DFT results

Task: estimate the SevenNet-l3i5 (machine-learned potential) result for MnFeSe2F2 in Pm, No. 6 (remark: doubtful: it includes the strain energy of another functional's geometry).
Answer: mixing energy relative to MnSeF and FeSeF in the P3m1 structure 0.685 meV/atom